Crystal & Symmetry & Method & Cell volume V (32 atoms) [Å³] & Volume per atom [Å³] \\
\hline
La5Rh2Ga & I4/mcm & r²SCAN & 890.6 & 27.83 \\